GGA-PBE run on Ge3Si3N8 in P-6 finished: volume of the unit cell = 162.4 Å³, number of atoms in the cell = 14